First-principles data

HSE06+D3 gives trigonal Nd2O2Se (P-3m1) an energy of formation of -3.3 eV per atom. DFT-HSE06 gives monoclinic BaGa2SnO6 (C2/m) an energy of formation of -2.1 eV per atom. MACE-MPA-0 (machine-learned potential) gives orthorhombic W3Mo6MnCr2 (Imm2) an energy of formation of 0.1 eV per atom. DFT-PBEsol predicts that tetragonal CeCuOSe (P4/nmm) has an energy of formation of -1.9 eV per atom.